InScCu2O4 (space group R-3m), temperature: 300 / self-consistent phonons (a learned potential corrected by r2SCAN, on DFT's structure as the potential relaxed it when warm) / vibrational free energy at 300 K from SCPH with an r2SCAN-corrected potential 25.7 meV per atom / lattice vibrational entropy at T = 300 K (SCPH, ML force field corrected to r2SCAN) 182.4 J/(mol K) / lowest temperature of dynamical stability from SCPH with an r2SCAN-corrected MLIP 0.0 K